1. BaNiMo2O8 in R-3: r2SCAN+U E_above_hull 74 meV per atom, calculated density 5.03 g/cm3
2. HfO2, sheet: LDA conduction-band effective mass 1.48 m_e
3. K2Mg3AcF12 in R-3m: HSE06 size of the largest magnetic moment inside any fluorine atomic sphere 0.16 μB
4. PaHCl2 in P63/mmc: r2SCAN+rVV10 mean Bader atomic volume of protactinium 19.8 Å³, mean Bader atomic volume of hydrogen 6.4 Å³, mean Bader atomic volume of chlorine 28.4 Å³
5. Fd-3m LaPt2(110) on Fd-3m ZnAl2O4(110): r2SCAN+rVV10 minimum atom–atom distance between film and substrate 2.29 Å, interfacial dipole energy -0.856 eV
6. RbLiMoCl6 in C2: HSE06 calculated Eg^dir 1.55 eV
7. Pt2NiAl in I4/mmm: r2SCAN (ρλ)_max (worst transport axis) 11.6 ×10⁻¹⁶ Ω m², current spin polarization 50 %
8. ordered InP0.5Sb0.5 in P3m1: r2SCAN volume 30 A^3/atom
9. MgO (magnesium oxide) in Fm-3m, at 600 K: r2SCAN median mean free path of heat-carrying phonons 16 nm, median velocity of the phonons responsible for heat conduction 5.8 km/s, median lifetime of heat-carrying phonons 2.3 ps
10. alpha-samarium metaborate, conduction electrons: HSE06 thermoelectric power (TEP) at 900 K with doping of 1e+18 per cubic centimetre -797 uV/K, thermoelectric power (TEP) at 900 K with doping of 1e+19 per cubic centimetre -599 uV/K, thermoelectric power (TEP) at 900 K with doping of 1e+20 per cubic centimetre -400 uV/K, thermoelectric power (TEP) at 900 K with doping of 1e+21 per cubic centimetre -201 uV/K
11. Ba2AgP in R-3m: r2SCAN+rVV10 electron DOS mass mde 0.83 m_e, conduction band effective density of states Nc at 300 K 1.9e+19 cm^-3, energy difference between the first and second conduction bands 0.83 eV, hole mass 1.6 m_e, m*_DOS,h 4.6 m_e, valence band effective density of states Nv at 300 K 2.5e+20 cm^-3
12. interstitial H at the Al(001)/Ge(001) interface, 1.55×10¹⁴ per cm²: HSE06 (remark: an idealized interface; the same calculation in r2SCAN failed its lab check) ΦBn 0.38 eV, hole Schottky barrier height 0.37 eV
13. BaSnS3 in C2/m: r2SCAN softest optical mode frequency at q = 0 (negative if unstable) 44.72 cm^-1
14. Ba2Pd2Sn in Fdd2: r2SCAN shear elastic modulus 16.2 GPa, modulus of elasticity in tension 43.1 GPa, Poisson's ratio 0.33, calculated density 7.06 g/cm3, B 41.2 GPa, universal anisotropy factor AU 0.84
15. IrTa(PO4)3 in P1: r2SCAN energy separation between the spin-up and spin-down valence band maxima 0.23 eV, width of the fully spin-polarized energy window above the CBM 2.27 eV
16. BaSrMgAs2 in Cmc2_1, at 600 K: r2SCAN+rVV10 median mean free path of heat-carrying phonons 14 nm, median velocity of the phonons responsible for heat conduction 2.0 km/s, median lifetime of heat-carrying phonons 6.5 ps
17. CaGeSiO5 in C2/c, oxygen-site fluorine (FO), site 4e at 0 0.07 0.25, in the growth that favours it most: r2SCAN with HSE06 band edges formation energy with the Fermi level at midgap 0.55 eV
18. LuTaSe4 in P2/c: r2SCAN (remark: without LO-TO splitting) maximum zone-center phonon frequency (no LO-TO splitting) 267 cm^-1
19. C3H3O3N2Br in P2_1/m: r2SCAN+rVV10 single-crystal elastic constant C44 3.4 GPa, single-crystal elastic constant C55 18.2 GPa, single-crystal elastic constant C66 2.9 GPa, single-crystal elastic constant C15 -1.6 GPa, single-crystal elastic constant C25 2.3 GPa, single-crystal elastic constant C35 -3.6 GPa
20. SrNi2Ge2 in I4/mmm: r2SCAN (remark: without LO-TO splitting) maximum zone-center phonon frequency (no LO-TO splitting) 250 cm^-1
21. CaFe2O4-type BaLa2O4, conduction electrons: HSE06 + SOC thermoelectric power (TEP) at 900 K with doping of 1e+18 per cubic centimetre -612 uV/K, thermoelectric power (TEP) at 900 K with doping of 1e+19 per cubic centimetre -414 uV/K, thermoelectric power (TEP) at 900 K with doping of 1e+20 per cubic centimetre -222 uV/K, thermoelectric power (TEP) at 900 K with doping of 1e+21 per cubic centimetre -64 uV/K
22. Hf2VMo2 in R-3m: PBEsol C33 273.7 GPa, C44 55.07 GPa, ν (Hill average) 0.358, longitudinal wave speed cL in a polycrystal 4.412 km/s, polycrystalline transverse sound velocity 2.073 km/s, ΘD (elastic) 271.0 K
23. eskolaite (chromium(III) oxide): r2SCAN+U lowest zone-center optical phonon frequency 259 cm^-1
24. ordered Sc0.5In0.5N in R-3m: r2SCAN softest optical mode frequency at q = 0 (negative if unstable) 139.0 cm^-1, mean κ_lat (T = 300 K) 14.47 W m⁻¹ K⁻¹, lattice contribution to the thermal conductivity normal to the c axis at 300 K 15.02 W m⁻¹ K⁻¹, lattice thermal conductivity κL along c at 300 K 13.36 W m⁻¹ K⁻¹, average κL at 300 K (isotopically pure) 14.48 W m⁻¹ K⁻¹
25. AgZn2AlS4 in I-42m: r2SCAN electron polaron coupling constant α 0.549, polaron binding energy for electrons 23 meV, effective mass of the electron polaron 0.24 m_e, dimensionless Fröhlich hole–phonon coupling constant 1.27, hole polaron binding energy 54 meV, averaged LO-phonon energy ELO 42 meV
26. Cu2AlBS4 in I-4: r2SCAN E_above_hull 12 meV per atom, cohesive energy (E_coh) 4.37 eV per atom, calculated density 3.77 g/cm3
27. CaCu2In in P4/mmm: vdW-DF-cx incompressibility 65 GPa
28. LaAu(CO3)2 in C2/c: r2SCAN m* of holes at 13° from the c-axis 4.8 m_e, mh* (∥ b) 20 m_e, hole effective mass mh* at 13° from the (100) normal 23 m_e
29. In0.75Al0.25P0.9375Sb0.0625/CdMgS (37.5% Cd), coherently strained to (110)-oriented In0.75Al0.25P0.9375Sb0.0625: HSE06 + SOC (remark: this method failed a lab check: barrier for electrons) conduction band offset (Cd0.375Mg0.625S relative to In0.75Al0.25P0.9375Sb0.0625) 0.00683 eV
30. SnVMoS6 in P3m1, at 3 GPa: HSE06 magnetic moment per atom 0.1 μB/atom
31. Sc3MgSi in P2_1/c: r2SCAN volume 22 A^3/atom
32. zinc-blende InP in F-43m, P on In's site next to P on In's site: r2SCAN (remark: at or just beyond a band edge in HSE06) trap level Et − Ev (3+/2+) -0.22 eV